First-principles data

MgAlPO (P2); r2SCAN+rVV10; computed smallest direct band-gap energy Eg,dir 1.54 eV